{"formula": "Zr8C4O3", "sg": "C2/m", "xc": "r2SCAN", "unit cell volume (Z = 2) [Å³]": 403.2}